Computed values

Compound; Space group; Method; Calculated direct band gap [eV]
Ba2Ru2O7; Ima2; HSE; 1.54